Computed values

[r2SCAN+rVV10] MgHgSe2 (#31), at T = 300 K: lattice thermal conductivity (κ_l) along [100] = 1.6 W/(m·K), lattice thermal conductivity along the b axis = 0.56 W/(m·K), lattice thermal conductivity κ_l in the c direction = 1.3 W/(m·K)
[DFT-r2SCAN] gamma′-V2O5 (Pnma), at 300 K: κ_L = 2.2 W/(m·K), lattice thermal conductivity without isotope scattering = 2.2 W/(m·K), phonon thermal conductivity for a grain size of 100 nm = 1.9 W/(m·K), lattice heat diffusivity = 1.0 mm²/s, constant-volume volumetric heat capacity ρc_v = 2.16 MJ/(m³ K), heat-capacity-weighted anharmonic linewidth (% of frequency) = 4.2 [observed: V2O5 (Pmmn): thermal conductivity 4.4 W/(m K) (298 K)]
[DFT-r2SCAN] CaBiGaB2O7 (#35), at T = 600 K: κ_L = 1.5 W/(m·K), lattice thermal conductivity without isotope scattering = 1.5 W/(m·K), phonon thermal conductivity for a grain size of 100 nm = 1.4 W/(m·K), lattice heat diffusivity = 0.44 mm²/s, constant-volume volumetric heat capacity ρc_v = 3.31 MJ/(m³ K), heat-capacity-weighted anharmonic linewidth (% of frequency) = 6.9
[DFT-r2SCAN] CuU3O10 (P-1), at 600 K: κ_L = 2.3 W/(m·K), lattice thermal conductivity without isotope scattering = 2.3 W/(m·K), phonon thermal conductivity for a grain size of 100 nm = 1.9 W/(m·K), lattice heat diffusivity = 0.86 mm²/s, constant-volume volumetric heat capacity ρc_v = 2.64 MJ/(m³ K), heat-capacity-weighted anharmonic linewidth (% of frequency) = 5.8
[r2SCAN+rVV10] Rb3Rh2Br9 (P63/mmc), at 300 K: lattice thermal conductivity (κ_l) along [100] = 0.35 W/(m·K), lattice thermal conductivity along the b axis = 0.35 W/(m·K), lattice thermal conductivity κ_l in the c direction = 0.38 W/(m·K)
[DFT-r2SCAN] Ti2GaN (#194), at T = 600 K (remark: metallic, and in good metals electrons carry most of the heat; by r2SCAN, their part is 33 W/(m K) at 300 K; the lattice part leaves out scattering by electrons, so may be too high): κ_L = 8.4 W/(m·K), lattice thermal conductivity without isotope scattering = 8.6 W/(m·K), phonon thermal conductivity for a grain size of 100 nm = 5.8 W/(m·K), lattice heat diffusivity = 2.8 mm²/s, constant-volume volumetric heat capacity ρc_v = 3.03 MJ/(m³ K), heat-capacity-weighted anharmonic linewidth (% of frequency) = 1.8
[DFT-r2SCAN] LiMgVO4 (#63), at T = 300 K: lattice thermal conductivity (κ_l) along [100] = 8.1 W/(m·K), lattice thermal conductivity along the b axis = 7.8 W/(m·K), lattice thermal conductivity κ_l in the c direction = 8.9 W/(m·K)
[r2SCAN+U] CoBO3 (#167), at T = 300 K: lattice thermal conductivity (κ_l) along [100] = 73 W/(m·K), lattice thermal conductivity along the b axis = 73 W/(m·K), lattice thermal conductivity κ_l in the c direction = 66 W/(m·K)